Simulation summary

Ti3Pt4Cu in Pmma by r2SCAN => volume 15 Å³/atom
rhombohedral ScIr$_{2}$Ga$_{4}$ in R$\bar{3}$m by r²SCAN+D3(BJ)+SOC => energy of formation -0.7 eV/atom
monoclinic Cs$_{2}$Sc$_{2}$NpTe$_{6}$ in C2/m by r²SCAN+rVV10 shifted to the HSE06 gap => calculated onset above band gap 0.19 eV, onset of direct absorption at 10 per μm 1.86 eV, direct absorption at 589 nm 10 per μm, efficiency of an ideal solar cell 0.5 μm thick by direct absorption 26.0 %
FePdAu in C2/m by r²SCAN + SOC => orbital moments (spins along b, Pd) 0.030 μB, orbital moments (spins along b, Au) 0.025 μB
rhombohedral CoGaCr$_{2}$O$_{6}$ in R3 by r²SCAN+U => mean electron mass 2.90 m_e
triclinic K$_{2}$Sb$_{2}$TeS$_{3}$ in P1 by r²SCAN+rVV10 => mean electron mass 0.32 m_e
rhombohedral ThNiCu$_{2}$ (01$\bar{1}$5) surface in R$\bar{3}$m, spin polarisation off by r2SCAN (remark: perhaps lowered by a distortion) => surface energy 1.4 J/m2
orthorhombic YCoRu in Imma by r2SCAN => nearest neighbours (Co–Ru) 2.59 Å, nearest neighbours (Y–Ru) 2.96 Å
monoclinic BaSiS$_{3}$ in C2/m, lattice parameters set to BaSiSe$_{3}$ values by r2SCAN => hole mass (harmonic mean over directions) 1.781 m_e
trigonal Fe$_{2}$Ga$_{3}$ in P$\bar{3}$m1 by PBEsol => lowest optical phonon at the zone centre (negative if imaginary) 94.02 cm⁻¹
hexagonal Sc$_{2}$(SeO$_{3}$)$_{3}$ in P6$_{3}$/m, at T = 300 K by r2SCAN => median speed (heat carriers along the worst direction) 1.1 km/s
trigonal CdSnTeO$_{6}$ in P312 by PBEsol => lowest optical phonon at the zone centre (negative if imaginary) 104.1 cm⁻¹
tetragonal FrGaH$_{4}$ in P4$_{2}$/nmc by r²SCAN shifted to the HSE06 gap => refractive index at long wavelengths 1.62, electronic permittivity 2.61, refractive index at 589 nm 1.64, birefringence at long wavelengths 0.000, birefringence at 589 nm 0.001, Abbe number 34
monoclinic NaYAt$_{4}$ in P2/m by r²SCAN+rVV10 shifted to the HSE06 gap => onset of direct absorption at 1 per μm 2.81 eV, calculated onset above band gap 0.06 eV, onset of direct absorption at 10 per μm 3.90 eV, direct absorption at 589 nm 0.00 per μm, efficiency of an ideal solar cell 0.5 μm thick by direct absorption 5.1 %
tetragonal Ti$_{2}$Fe$_{2}$CoIrGa$_{2}$ in P$\bar{4}$m2 by r2SCAN => bulk modulus 197 GPa
monoclinic In$_{3}$AlP$_{3}$Sb in Cm, neutral interstitial H, 32-atom simulation cell, with respect to the elemental phases by AM05 (remark: doubtful: it includes the strain energy of another functional's geometry) => defect formation energy 1.1 eV
monoclinic Si$_{2}$GeO$_{6}$ in Cm by SevenNet-0 (machine-learned potential) => elastic Debye temperature 799.9 K
tetragonal CeB$_{4}$ in P4/mbm by BEEF-vdW, with its ensemble's spread => energy of formation -0.6 eV/atom
MgPtIn in F-43m, (110) surface, 6.7 Å film by r2SCAN => mean distance to the nearest neighbour 2.673 Å, distance between the film's outermost nuclei 4.358 Å, shortest distance between two atoms 2.647 Å
monoclinic Ca$_{3}$UTi$_{4}$O$_{12}$ in Pm by r²SCAN+U => site moments (U) 2.19 μB
Fe2CuAl3 in P4/mmm, +1.5% uniaxial strain along [110], other dimensions held by r2SCAN (remark: doubtful: the cells may be in different spin or electronic states, so their differences needn't come from the stated change) => lowest optical phonon at the zone centre (negative if imaginary) 138.0 cm⁻¹
monoclinic SrInGe in C2/m by r2SCAN => plasma frequency 2.68 eV, rms Fermi velocity 6.38 ×10⁵ m/s, resistivity times mean free path 47.9 ×10⁻¹⁶ Ω m², lowest plasma frequency 1.89 eV, highest plasma frequency 3.74 eV, resistivity times mean free path along best axis 28.2 ×10⁻¹⁶ Ω m²
Hf$_{4}$Se$_{3}$Te$_{5}$, freestanding sheet by r²SCAN+rVV10 => ionization energy 4.9 eV
monoclinic CaMoO$_{4}$ in C2/m by r2SCAN => mean Bader basin volume (Ca) 12.2 Å³, mean Bader basin volume (Mo) 11.3 Å³, mean Bader basin volume (O) 18.8 Å³